DFT results

Task: estimate the r²SCAN result for half-Heusler SnIrNb.
Answer: largest Pockels coefficient 2.79 pm/V, largest n3r 243 pm/V, largest n3r over the permittivity along the field 8.15 pm/V and refractive index 4.431

Task: estimate the PBEsol result for RuZr<sub>3</sub>Si<sub>3</sub> (space group C2/m, No. 12).
Answer: density of states within about 0.4 eV of the Fermi level 0.495 states/eV per atom

Q: What does HSE06 give for a tellurium vacancy in Cd<sub>3</sub>Mg<sub>2</sub>TeS<sub>4</sub> (space group I-4m2, No. 119)?
A: The transition level above valence band (+2/0) is 0.61 eV, the transition level below conduction band (+2/0) is 1.16 eV, the transition level above valence band (0/-1) is 1.31 eV, the transition level below conduction band (0/-1) is 0.46 eV, the transition level above valence band (-1/-2) is 1.55 eV and the transition level below conduction band (-1/-2) is 0.22 eV.

Task: estimate the HSE06 with spin-orbit coupling where it matters, at 300 K result for HgZnBe2Te4 (space group Pmm2) (carriers: both).
Answer: density-of-states mass of the electrons in HSE06 0.23 mₑ and density-of-states mass of the holes in HSE06 0.31 mₑ

Task: estimate the r²SCAN result for the (001) surface of YNi6Si6 (space group P-4b2) (ending in Y over 2 Si).
Answer: work function 3.07 eV

Task: estimate the r2SCAN with spin–orbit coupling result for C<sub>4</sub>H<sub>5</sub>CdN<sub>3</sub>O<sub>6</sub> (space group P2<sub>1</sub>/c, No. 14).
Answer: valence spin splitting 0.00 meV, valence spin splitting coefficient α 0.00 eV Å, conduction spin splitting 0.00 meV and conduction spin splitting coefficient α 0.00 eV Å

Q: What does r2SCAN+rVV10 give for a (112)-oriented SnHgCuAgTe<sub>4</sub> surface (space group I-4, No. 82) (Te-terminated, with 3 Te beneath and, on the other side, AgCuHgSn-terminated, with 3 Te beneath)?
A: The mean surface energy is 0.44 J/m² and the mean tensile surface stress averaged over directions is 0.4 N/m.

Q: What does r²SCAN give for CrRh<sub>2</sub>Si (space group I4/mmm, No. 139)?
A: The states at the Fermi level is 0.38 per eV per atom.

Task: estimate the r²SCAN result for La2Ir3PdAl4 (space group P-4m2).
Answer: interband ε2 (0.5 eV) 75, interband ε2 (0.75 eV) 50, interband ε2 (1 eV) 32, interband ε2 (1.25 eV) 23, interband ε2 (1.5 eV) 21 and interband ε2 (2 eV) 17

Task: estimate the r²SCAN result for AlZn<sub>4</sub>Cu<sub>5</sub> (space group P-3m1, No. 164).
Answer: shear modulus 46 GPa and Young's modulus 124 GPa

Task: estimate the HSE06+D3(BJ) result for S substituting for Cl in BaBi4O6Cl2 (space group I4/mmm) (1 in 4) (remark: doubtful: it includes the strain energy of another functional's geometry).
Answer: substitution energy 2.21 eV

Task: estimate the r²SCAN result for Ir<sub>7</sub>Ag (space group P4/mmm, No. 123) (remark: without LO-TO splitting).
Answer: highest zone-center phonon 203 cm⁻¹

Q: What does r2SCAN+D3(BJ) give for Mg<sub>3</sub>CdSeTe<sub>3</sub> (space group R3m, No. 160) (P = 2 GPa)?
A: The static dielectric constant is 7.5.

Task: estimate the r2SCAN+rVV10 with HSE06 band edges result for oxygen replacing selenium in Rb<sub>2</sub>Se<sub>2</sub> (space group P-62m, No. 189) (Wyckoff 2e, fractional coordinates (0, 0, 0.3), defect formation energy minimized over allowed chemical potentials).
Answer: formation energy with Fermi level in mid gap 1.17 eV

Q: What does HSE06 give for HfHSeBr (space group R3m)?
A: The theoretical band gap is 2.69 eV.

Q: What does r2SCAN+U+rVV10 give for rhombohedral Cs3ZnMn2Cl9 (space group R3m, No. 160)?
A: The electron density of states mass is 0.80 m_e, the effective density of conduction states at 300 K is 1.8e+19 per cm³, the distance to the next conduction band of its spin is 0.55 eV, the hole mass is 5.8 m_e, the hole density of states mass is 6.8 m_e and the effective density of valence states at 300 K is 4.5e+20 per cm³.

Task: estimate the mBEEF result for selenium replacing iodine in FeAgI<sub>4</sub> (space group I-4, No. 82) (x_Se = 25%) (remark: not the ground state).
Answer: net spin moment of the cell 6 μB and largest spin moment on one atom 3.718 μB

Task: estimate the HSE06 result for Ag3BrF3 (space group C2/m).
Answer: sizes of the largest moments within atomic spheres (Ag) 0.21 μB and sizes of the largest moments within atomic spheres (Br) 0.21 μB

Task: estimate the r2SCAN+rVV10 result for SnMnCs<sub>2</sub>Te<sub>4</sub> (space group Fddd, No. 70).
Answer: electron mass (along c) 0.22 m_e, electron mass (along a) 0.43 m_e and electron mass (along b) 0.52 m_e

Task: estimate the mBEEF result for Hf substituting for V in TiV4W (space group F-43m) (1 in 16) (remark: doubtful: it includes the strain energy of another functional's geometry).
Answer: substitution energy 1.28 eV

Task: estimate the r²SCAN result for Ir<sub>6</sub>Bi<sub>4</sub>O<sub>19</sub> (space group I23, No. 197).
Answer: net spin moment (with spin-orbit coupling) 1.14 μB per formula unit

Task: estimate the r2SCAN+rVV10 result for elpasolite ScAgCs<sub>2</sub>Br<sub>6</sub>.
Answer: electrons per atom (filled shells, Cs 5p) 6.0, band centre from the valence band top (filled shells, Cs 5p) -6.92 eV, electrons per atom (filled shells, Ag 4d) 9.9, band centre from the valence band top (filled shells, Ag 4d) -1.98 eV, electrons per atom (filled shells, Sc 3d) 1.6 and electrons per atom (filled shells, Br 4p) 5.6

Q: What does PBE0 give for In on Hf's site next to Mg on Hf's site in monoclinic HfO2 (space group P21/c)?
A: The binding energy (positive if they attract) (In_Hf(-1) + Mg_Hf(0) → In_Hf–Mg_Hf(-1)) is 0.53 eV and the binding energy (positive if they attract) (In_Hf(-1) + Mg_Hf(-2) → In_Hf–Mg_Hf(-3)) is -0.33 eV.

Task: estimate the r2SCAN with HSE06 band edges result for an interstitial hydrogen atom in Al<sub>2</sub>CaSr<sub>5</sub>O<sub>8</sub>F<sub>2</sub> (space group Fmm2, No. 42).
Answer: transition level above valence band (+1/-1) 4.08 eV and transition level below conduction band (+1/-1) 1.91 eV

Q: What does r2SCAN+rVV10 with HSE06 band edges give for P6/mmm YSi2(10-10) on Pbca ZnSb(100) (remark: this method failed a lab check: a barrier's change between two metals on one substrate)?
A: The electron barrier is 0.59 eV.

Task: estimate the HSE06 result for C4H6FKN2O6S (space group P-1).
Answer: theoretical layer band gap 5.85 eV

Q: What does r2SCAN+rVV10 with HSE06 band edges give for titanium replacing vanadium in beta-V<sub>2</sub>O<sub>5</sub> (space group P2<sub>1</sub>/m, No. 11) (Wyckoff 2e, x = 0.2, y = 0.25, z = 0.4, equilibrated with the competing phases the compound would decompose into)?
A: The formation energy with Fermi level at valence band top (charge -1) is 2.86 eV.

Task: estimate the r²SCAN result for Ru<sub>5</sub>Ta<sub>6</sub>Ti (space group Cmmm, No. 65).
Answer: reflectance (450 nm) 56 %, reflectance (550 nm) 56 %, reflectance (633 nm) 59 % and reflectance (650 nm) 59 %

Task: estimate the r²SCAN result for SnRuMnNb (space group F-43m, No. 216).
Answer: states at the Fermi level per eV per atom of its element (Nb 4d) 0.56, states at the Fermi level per eV per atom of its element (Mn 3d) 0.72, states at the Fermi level per eV per atom of its element (Ru 4d) 0.52, states at the Fermi level per eV per atom of its element (Sn 5s) 0.024 and states at the Fermi level per eV per atom of its element (Sn 5p) 0.11

Task: estimate the HSE06 result for a neutral Ti-on-Al antisite in Ti5AlSb2 (space group C2/c) (32-atom cell).
Answer: density of states within about 0.4 eV of the Fermi level 0.657 states/eV per atom

Task: estimate the r²SCAN result for CoYS<sub>3</sub> (space group Pnma, No. 62).
Answer: field gradient Vzz (Y) 2.67 ×10²¹ V/m², field gradient's asymmetry (Y) 0.58, field gradient Vzz (Co) -2.06 ×10²¹ V/m², field gradient's asymmetry (Co) 0.09, quadrupole coupling size (Co) 20.9 MHz and highest NQR line (Co) 4.47 MHz

Q: What does r²SCAN give for Na5Os3O12 (space group P31m)?
A: The net spin moment (with spin-orbit coupling) is 0.99 μB per formula unit.